crystal	space group	functional	result
MgCd3Se2Te2	Amm2	PET-MAD-S 1.6 (machine-learned potential)	unit-cell volume 502.9 Å³; number of formula units Z 2; volume per atom 31.43 Å³
SrRhAs	P213	DFT-PBEsol	unit-cell volume 272.2 Å³; number of formula units Z 4
intermetallic Sr2AuAg	No. 123	PET-OMAD-S (machine-learned potential)	unit-cell volume 109.7 Å³; number of atoms in the cell 4; volume per atom 27.42 Å³
Sr3BaBr4I4	No. 107	PET-OMat-S (machine-learned potential)	unit-cell volume (24 atoms) 887.8 Å³
barium manganese palladium arsenide (BaMnPdAs2)	No. 119	DFT-r2SCAN	unit-cell volume (10 atoms) 226.0 Å³
CsClF2	R-3m	DFT-PBEsol	unit-cell volume (hexagonal axes) 352.3 Å³; number of atoms in the cell 12; volume per atom 29.36 Å³
PbSbTe	No. 164	DFT-r2SCAN	unit-cell volume (6 atoms) 217.9 Å³
TiW2	Fmmm	EAM (force field)	unit-cell volume 197.2 Å³; number of formula units Z 4
magnesium zinc oxide (MgZnO2)	No. 141	DFT-r2SCAN	unit-cell volume 152.2 Å³; number of formula units Z 4
Ti2GeO6	C222	DFT-r2SCAN	unit-cell volume 338.7 Å³; number of formula units Z 2
BiInSe2	R-3m	PET-OMAD-S (machine-learned potential)	unit-cell volume (hexagonal axes) 328.9 Å³; number of atoms in the cell 12
NbBaN2O8	No. 164	DFT-PBEsol	unit-cell volume (12 atoms) 155.9 Å³
hafnium titanium oxide (Hf2TiO6)	No. 136	MACE-MPA-0 (machine-learned potential)	unit-cell volume (Z = 2) 216.4 Å³
K5PS4Cl2	Amm2	LAK	unit-cell volume (24 atoms) 723.8 Å³
tantalum niobium nitride (Ta2NbN3)	No. 189	DFT-PBEsol	unit-cell volume (Z = 1) 67.23 Å³; volume per atom 11.20 Å³
bismuth aluminum oxide (BiAlO3)	No. 140	SevenNet-0 (machine-learned potential)	unit-cell volume (20 atoms) 219.4 Å³
Si	No. 206	EDIP (force field)	unit-cell volume (16 atoms) 299.3 Å³
In4N3As	No. 156	DFT-PBEsol	unit-cell volume 144.5 Å³; number of atoms in the cell 8
palladium indium arsenide (Pd5InAs)	No. 123	DFT-r2SCAN	unit-cell volume 113.1 Å³; number of formula units Z 1; volume per atom 16.16 Å³
Hf3ZrN4	P4/mmm	DFT-PBEsol	unit-cell volume 92.01 Å³; number of formula units Z 1
intermetallic Ta3NbW4	No. 123	PET-OMAD-S (machine-learned potential)	unit-cell volume 132.2 Å³; number of formula units Z 1
In	No. 139	DFT-PBEsol	unit-cell volume (2 atoms) 51.04 Å³
lithium osmium tungsten oxide (LiOsWO6)	No. 14	r2SCAN+rVV10	unit-cell volume (36 atoms) 372.2 Å³
vanadium nitride (VN)	No. 186	DFT-PBEsol	unit-cell volume (Z = 2) 41.76 Å³